{"formula": "CaMgPtGa", "sg": "Amm2", "xc": "r2SCAN", "EFG tensor eigenvalue Vzz for Mg [×10²¹ V/m²]": 1.52, "Mg quadrupolar asymmetry parameter ηQ": 0.61, "Mg quadrupolar coupling constant CQ (absolute value) [MHz]": 7.29, "highest zero-field quadrupole resonance frequency of the Mg nuclei [MHz]": 2.06, "EFG tensor eigenvalue Vzz for Ga [×10²¹ V/m²]": 2.67, "Ga quadrupolar asymmetry parameter ηQ": 0.41}
{"formula": "LaCaB12", "sg": "Fm-3m", "xc": "r2SCAN", "L* (CIELAB colour)": 58, "a* value": -8, "b* value": -6, "CIELAB chroma C*": 10}